First-principles data

crystal; method; remark; result
CuZn(110) on a BeO(10−10) (wurtzite structure) substrate; r2SCAN+rVV10; this method failed a lab check: a work of adhesion's change between two substrates; "work of separation 0.62 J/m²; work of adhesion (at most twice the metal's surface energy) 0.62 J/m²; contact angle 128 degrees"
antifluorite Rh2P(110)/rutile IrO2(100) stack; r2SCAN+rVV10; -; "work of separation 2.30 J/m²; shortest distance across 1.71 Å; contact potential -1.30 eV"
monoclinic TiO(20-1)/cubic TiN(100) stack; r2SCAN+rVV10; -; "work of separation 3.57 J/m²; shortest distance across 2.07 Å; contact potential -0.0712 eV"
β-Ta2N(10-10)/chalcopyrite CuBS2(101) stack; r2SCAN+rVV10; this method failed a lab check: work of separation; work of separation 2.82 J/m²
P4/mmm MnIr(112) on I-42m NiSi3P4(101); r2SCAN+rVV10; this method failed a lab check: work of separation; work of separation 3.33 J/m²
orthorhombic TiSi(001)/orthorhombic Cu3Sn(001) stack; r2SCAN+rVV10; -; "work of separation 2.17 J/m²; shortest distance across 2.21 Å; contact potential -0.54 eV"
tetragonal GeO2(110)/tetragonal CuGaSe2(101) stack; r2SCAN+rVV10; -; "work of separation 0.787 J/m²; shortest distance across 1.96 Å; interface dipole 0.601 eV"
hexagonal WC(10-10)/cubic TiN(100) stack; r2SCAN+rVV10; -; "work of separation 2.28 J/m²; shortest distance across 2.14 Å; contact potential 2.78 eV"
bcc W(100)/tetragonal HfSiS(001) stack; r2SCAN+rVV10; -; "work of separation 2.54 J/m²; shortest distance across 2.33 Å; contact potential -0.37 eV"
Cr(110) on Zr-ended ZrB2(0001) (aluminium diboride structure); r2SCAN+rVV10; -; "work of separation 4.65 J/m²; work of adhesion (at most twice the metal's surface energy) 4.65 J/m²; contact angle 61 degrees; spacing 2.56 Å"
tetragonal Sn(101)/orthorhombic RuB2(100) stack, lattice match 4; r2SCAN+rVV10; -; "work of separation 1.96 J/m²; shortest distance across 2.33 Å; contact potential -0.647 eV"
TiSi2(010) [Cmcm]/tetragonal BaSe3(001) stack; r2SCAN+rVV10; this method failed a lab check: work of separation; work of separation 2.00 J/m²